Computed values

At the DFT (PBEsol) level, Hf2GaN (P63/mmc) shows a bulk modulus B0 of 172 GPa.

At the DFT (PBEsol) level, ScMoB2 (No. 38) shows a bulk modulus B0 of 212 GPa.

At the r2SCAN+U+rVV10 level, MoSeCl3 (No. 15) shows a bulk modulus B0 of 18 GPa.

According to DFT (PBEsol), Zr4N5 (C2/m) has a bulk modulus B0 of 219 GPa.